Task: estimate the HSE06+D3 result for tetragonal BiOBr.
Answer: unit cell volume 119.8 Å³ and number of formula units Z 2

Q: What does EAM (force field) give for Ti3Mg [Pm-3m]?
A: The unit cell volume is 76.16 Å³, the number of atoms in the cell is 4 and the volume per atom is 19.04 Å³.

Task: estimate the PET-MAD-S 1.6 (machine-learned potential) result for ordered Hf0.5Zr0.25Ti0.25N [Cmmm].
Answer: unit cell volume 180.1 Å³ and number of atoms in the cell 16

Q: What does MACE-MPA-0 (machine-learned potential) give for Zn2SeTe [P3m1]?
A: The unit cell volume is 106.8 Å³ and the number of formula units Z is 1.

Q: What does r2SCAN give for chromium platinum nitride (Cr2PtN) [Pmmn]?
A: The unit cell volume is 93.76 Å³ and the number of atoms in the cell is 8.

Q: What does r2SCAN give for rubidium bromide (RbBr3) [R-3m]?
A: The unit cell volume (hexagonal axes, Z = 3) is 422.8 Å³.

Q: What does PBE give for zinc-blende CuCl [F-43m]?
A: The unit cell volume (Z = 4) is 159.7 Å³.

Q: What does r2SCAN give for Hf4Ta2Nb2Si3Ge [C2]?
A: The unit cell volume is 428.5 Å³ and the number of formula units Z is 2.

Q: What does PBEsol give for MnBi2O6 [P-31m]?
A: The unit cell volume (Z = 1) is 112.0 Å³.

Task: estimate the r²SCAN+SOC result for LaRh2Pt3 intermetallic [Cmmm].
Answer: unit cell volume (Z = 2) 217.1 Å³

Q: What does PBEsol give for Cs2KCrBrCl5 [I4mm]?
A: The unit cell volume (Z = 2) is 603.0 Å³.

Task: estimate the r²SCAN+rVV10 result for RbIn9As8Te2 [I-4m2].
Answer: unit cell volume 1196 Å³ and number of formula units Z 2